Computed values

tetragonal AgGaSe2(103) deposited on tetragonal AgInS2(103), lattice match 4 by r2SCAN+rVV10 with dielectric-dependent hybrid r2SCAN band edges (remark: not checked against measurements) → band offset VBM(AgGaSe2) − VBM(AgInS2) 0.39 eV, band offset CBM(AgGaSe2) − CBM(AgInS2) 0.23 eV
NaBS2 (R-3c), (0001) surface, ending in NaBS2 over NaBS2 by r²SCAN → γ_surf 0.18 J/m2
orthorhombic TlBeF3 (Pnma) by r²SCAN → Tl 6s PDOS per atom integrated over occupied states 1.8, occupied Tl 6s band center relative to the valence band maximum -1.46 eV, Tl 6p PDOS per atom integrated over occupied states 0.4, occupied Tl 6p band center relative to the valence band maximum -2.68 eV, F 2p PDOS per atom integrated over occupied states 5.6, occupied F 2p band center relative to the valence band maximum -2.99 eV
orthorhombic Sr3Zn2Si3 (Cmcm) by r²SCAN → R at λ = 450 nm 44 %, R at λ = 550 nm 44 %, R at λ = 633 nm 42 %, R at λ = 650 nm 42 %
orthorhombic Nb6Ta5Ti (Immm) by PBEsol → theoretical E_gap 0.00 eV
YTi2Ru3 (P4/mmm) by r²SCAN → average Y Bader charge 1.45 e, average Ti Bader charge 1.45 e, average Ru Bader charge -1.45 e
CaZn2P2 (P-3m1) by r²SCAN → theoretical lowest direct bandgap 1.439 eV
monoclinic VO2·H2O (C2/c) by r2SCAN+U → density ρ 2.52 g/cm³, energy relative to competing phases 55 meV per atom [observed: VO(OH)2 (duttonite, C2/c): density 3.24 g/cm³]
Cu2ZnO4 (I41/a) by r²SCAN → theoretical minimum direct band gap 0.94 eV
tetragonal Zr2PdAg3In2 (P-4m2) by r²SCAN → density ρ 9.261 g/cm³, mean NN distance 2.888 Å, unit cell dimension a 4.756 Å, cell parameter along the c axis 6.676 Å, mean distance d_avg of the 8 nearest atoms from the Ag site 2.913 Å
monoclinic FeNiAs2 (P21/m), j: 0.0, double counting: fixed, bands: r2scan, kelvin: 600 by r2SCAN+DMFT at 600 K with J = 0 eV and a fixed double counting → smaller of the magnetic-ion shares of the valence and conduction band edge states in DMFT, taken as 0 when no gap exists or a wide band sets it 0.00 %
Sc6Ge2Te3S (C2/m) by r²SCAN → elastic stiffness constant C46 -6.7 GPa